Simulation summary

| formula | space group | theory | result |
|---|---|---|---|
| NiSe2 | R-3m | optB88-vdW | volume of the conventional unit cell (hexagonal axes, 9 atoms) 184.2 Å³ |
| Ag-Al compound Ag3Al | Fm-3m | EAM (force field) | unit cell volume (16 atoms) 283.8 Å³ |
| platinum tin silicide (Pt5SnSi) | P4/mmm | LDA | unit cell volume 108.7 Å³; number of formula units Z 1; volume per atom 15.53 Å³ |
| strontium aluminum carbide (SrAl2C2) | P-3m1 | PET-OMAD-S (machine-learned potential) | unit cell volume (5 atoms) 69.73 Å³ |